First-principles data

DFT (r2SCAN) predicts that double perovskite Sr2GdSbO6 has a formation energy per atom of -2.89 eV atom⁻¹.

hybrid DFT (HSE06) predicts that the (0 1 0) facet of calcium tin sulfide (Ca2SnS4) [Pnma] (terminated by a half layer of Ca, with S beneath, from the bulk band edges) has a surface IP of 6.32 eV.

DFT (PBEsol) predicts that CsTl2BiF6 [R3] has a formation energy per atom of -2.19 eV atom⁻¹.

r²SCAN with HSE06 band edges predicts that Si_O in polar orthorhombic zirconia (site 4a at 0.13 0.43 0.36, in the growth that favours it most) (remark: further charges may be stable) has an E_f(q = -2, E_F = E_VBM) of 14.46 eV.

DFT (PBEsol) predicts that ZrWSn2Se4S4 [P-1] has a density of states within about 0.4 eV of the Fermi energy of 0.435 states/eV per atom, a shear modulus (VRH average) of 19.55 GPa, a polycrystalline Young's modulus (Hill) of 48.72 GPa, a maximum zone-centre vibrational frequency of the computational cell of 333.5 cm-1, a Poisson's ratio (Hill) of 0.246 and a longitudinal wave speed c_L in a polycrystal of 3.246 km s⁻¹.

r²SCAN+rVV10 gives the (101) surface of chalcopyrite ZnSnAs2 [I-42d] (ending in half a plane of As over Zn) a mean of the two principal surface stresses (tension positive) of 1.2 N/m.

RS-DDH gives gold tantalum bromide (AuTaBr6) [R-3] (at 4 GPa) a computed min. direct gap of 1.450 eV.

DFT (r2SCAN) predicts that the (10-14) surface of Zr2GaC [R-3m] (ending in Zr over GaC) has a mean of the two principal surface stresses (tension positive) of 2.0 N/m.